Calculated properties

compound; space group; system; theory; remark; net magnetic moment μ [μB/atom]
rhombohedral K₄Pu₃SbTe₈; R-3m; -; r2SCAN+rVV10; -; 0.94
Mo6Co7; R-3m; at 4.5 GPa; DFT-PBEsol; -; 0.13
trigonal F₉K₃Na₂Zn; P-3m1; -; DFT-r2SCAN; -; 0.13
BaSF; C2/m; -; DFT-r2SCAN; -; 0.00
orthorhombic Ca₂CuNi₂; Immm; -; r2SCAN+rVV10; -; 0.00
rhombohedral BiIn₂MgO₆; R3; -; DFT-r2SCAN; -; 0.00
wurtzite indium nitride; -; -; DFT-HSE06; -; 0.00
rhombohedral BaO₆SnWZn; R3m; -; DFT-r2SCAN; -; 0.00
tetragonal Co₄NiPdY₆; I4/mmm; +2.4% [100] uniaxial strain; r2SCAN+rVV10; -; 0.19
rhombohedral GaNi₂O₆Sb; R3; -; DFT-r2SCAN; -; 0.00
tetragonal MnO₄Sn; I4₁md; -; r2SCAN+U; -; 0.00
tetragonal Cu₄GaInMnZn; P4mm; m/n superlattice, m = 2, n = 2; DFT-r2SCAN; -; 0.48
orthorhombic Ni₄Tb₁₁Zn₉; Cmmm; -; DFT-r2SCAN; 4f moments left out; 0.00
Sr2MnO3; Immm; -0.5% uniaxial strain along [010]; DFT-HSE06; doubtful: the k-mesh, or the interpolation on it, may be too coarse; 0.61
rhombohedral Cu₃Li₃MnO₈; R-3m; -; r2SCAN+U; -; 0.00
orthorhombic O₇Sr₃Zr₂; Cmc2₁; -; DFT-r2SCAN; -; 0.00
monoclinic LiS₄Ti₂; C2/m; -; r2SCAN+rVV10; -; 0.00
monoclinic CuF₂O₃W; P2₁/m; under 16 GPa pressure; DFT-HSE06; -; 0.14
cubic LiMnNi₂; Fm-3m; -; WC; -; 1.02
Ho2CuO4; I4/mmm; -; DFT-r2SCAN; 4f moments left out; 0.00
tetragonal Hf₅MnZn₄; P4/mmm; -; DFT-r2SCAN; -; 0.00
tetragonal Co₄Cu₂NiPd; P4/mmm; -; DFT (LDA); -; 0.91
trigonal GeI₆RbV; P312; -; r2SCAN+U+rVV10; -; 0.22
monoclinic C₃S₂Y₆; C2/m; -; DFT-r2SCAN; -; 0.07